With r2SCAN+rVV10, we obtain for Ra3SrTe4 (Cmmm) a unit cell volume (16 atoms) of 711.5 Å³.

With PBEsol, we obtain for Zr2As (P4/nmm, No. 129) a unit-cell volume (6 atoms) of 115.2 Å³.

Calculations on Li2ReCl6 (R-3, No. 148) with rVV10 yield a unit-cell volume (hexagonal axes) of 577.0 Å³ and a number of formula units Z of 3.

Calculations on Ta3Al5 (Pmmm, No. 47) with PW91 yield a unit cell volume of 131.4 Å³ and a number of formula units Z of 1.

With PBEsol, we obtain for Cu2HgIn2Se5 (Cm, No. 8) a cell volume V (Z = 2) of 499.4 Å³.

With r²SCAN, we obtain for In4AlAs2Sb3 (Imm2) a unit cell volume of 623.1 Å³ and a number of formula units Z of 2.

Calculations on Y4RuIr2 (R-3m, No. 166) with r2SCAN+D3(BJ) yield a conventional cell volume (hexagonal axes, Z = 3) of 461.7 Å³.

With PBE, we obtain for CaSiP (P-6m2) a conventional cell volume (3 atoms) of 61.80 Å³.

With Stillinger-Weber (force field), we obtain for Hg2ZnSTe2 (I-4m2, No. 119) a cell volume (12 atoms) of 346.1 Å³.

With r²SCAN, we obtain for Al5P3AsSb (R3m) a unit cell volume (hexagonal axes, 30 atoms) of 678.8 Å³.

Calculations on MgZnSe2 (Cm, No. 8) with r²SCAN yield a volume of the unit cell of 391.7 Å³ and a number of formula units Z of 4.

Calculations on ZrVRu2 (P4/mmm, No. 123) with r²SCAN yield a unit cell volume of 61.77 Å³, a number of formula units Z of 1 and a volume per atom of 15.44 Å³.

With r2SCAN+rVV10, we obtain for VOSe (C2/m, No. 12) a cell volume of 779.0 Å³ and a number of formula units Z of 16.

With r²SCAN, we obtain for MnCoB2 (Pmc21) a unit cell volume of 64.20 Å³ and a number of formula units Z of 2.

Calculations on Pt3CuAl3 (R3m, No. 160) with EAM (force field) (remark: doubtful: it relaxed to a cell whose proportions differ from the given one's by over 8%) yield a conventional cell volume (hexagonal axes) of 316.8 Å³ and a number of formula units Z of 3.

Calculations on SnPS3 (R-3) with r2SCAN+rVV10 yield a unit cell volume (hexagonal axes) of 722.1 Å³ and a number of atoms in the cell of 30.

Calculations on LiAg3Ru2O6 (C2/m, No. 12) with PET-OMat-S (machine-learned potential) yield a unit cell volume (Z = 2) of 303.1 Å³ and a volume per atom of 12.63 Å³.

Calculations on (B2H4Br2)(H2) (P-1, No. 2) with r2SCAN+rVV10 yield a unit-cell volume of 150.3 Å³ and a number of formula units Z of 1.

Calculations on ZrSiTe (P4/nmm, No. 129) with PBE yield a unit cell volume of 138.7 Å³ and a number of atoms in the cell of 6.

Calculations on Cd2GeSe4 (I-42m) with r2SCAN+rVV10 yield a conventional cell volume of 390.9 Å³ and a number of atoms in the cell of 14.

Calculations on KNa2P (Fm-3m, No. 225) with PBEsol+D3 yield a unit cell volume (Z = 4) of 352.7 Å³.

Calculations on fluorite-type SrCl2 with PBEsol yield a unit cell volume of 329.6 Å³ and a number of atoms in the cell of 12.

With optB86b-vdW, we obtain for In3NbS2 (P-3m1, No. 164) a cell volume V (12 atoms) of 272.0 Å³.

With SevenNet-l3i5+D3(BJ) (machine-learned potential), we obtain for La5AlO9 (R3, No. 146) a unit cell volume (hexagonal axes, 45 atoms) of 705.2 Å³ and a volume per atom of 15.67 Å³.